DFT results

RbLiAmO3 (Cmcm, no. 63) by DFT-HSE06 => calculated direct band gap 1.91 eV
Hf6Co8Be15 (R3m), double counting: fixed, bands: pbesol, kelvin: 600 by PBEsol+DMFT at 600 K with a fixed double counting => magnetic-ion PDOS normalized to the total DOS at the poorer DMFT gap edge (0 when the gap is absent or determined by a wide band) 0.00 %
Ba2RhAgIn6 (P-3m1, no. 164) by DFT-r2SCAN => E_f -0.42 eV atom⁻¹
RuPS (P2_1, no. 4) by DFT-HSE06 => calculated VBM–CBM gap 1.79 eV
HgMnI2 (R-3m) by DFT-HSE06 => calculated direct band gap 3.06 eV, calculated electronic band gap E_g with SOC included 2.63 eV
Zr5Zn (P-62m) by DFT-PBEsol => elastic constant C33 171.2 GPa, elastic constant C44 38.32 GPa, directionally averaged bare plasma frequency 1.566 eV, ω_p (basal plane) 1.517 eV, intraband plasma frequency ω_p (E ∥ c) 1.660 eV, product of resistivity and electron mean free path, averaged over directions 40.17 10⁻¹⁶ Ω m²
Co2N (Pnnm), +5.4% shear strain between [010] and [100] by PET-OMat-S (machine-learned potential) => lowest zone-center optical phonon frequency (negative if imaginary) 114.7 cm^-1
Nb2MoO8 (P1, no. 1) by MN12-SX => calculated VBM–CBM gap 3.59 eV
Ca2In (Cmcm, no. 63) by DFT (LDA) (remark: doubtful: it includes the strain energy of another functional's geometry) => structural energy difference relative to the P-62m form 68.76 meV/atom
Mg2Bi2S4BrCl (Cm) by MACE-MPA-0 (machine-learned potential) (remark: without LO-TO splitting) => highest-frequency Γ mode without LO–TO splitting 327 cm^-1
NaScCdH6 (P-6, no. 174) by DD-RSH-CAM => calculated minimum vertical band gap 4.784 eV
NbBO4 (I4_1/amd, no. 141), temperature: 300 by DFT-HSE06 => lattice thermal conductivity along the c axis at room temperature (BTE, HSE06) 49.71 W/m·K